Simulation summary

With PET-OMAD-S (machine-learned potential), we obtain for Pd3Cu2Sb [P2/m, #10] a cell volume (6 atoms) of 87.00 Å³.
With r2SCAN+rVV10, we obtain for NaAgCeCl6 [P-31c, #163] a unit cell volume (Z = 2) of 476.5 Å³.
Calculations on Ir3Ge7-type trimolybdenum heptaantimonide with optB86b-vdW yield a unit cell volume of 889.2 Å³ and a number of formula units Z of 4.
With DFT (r2SCAN), we obtain for Ru4SnSi3 [R3] a unit cell volume (hexagonal axes, 24 atoms) of 340.4 Å³.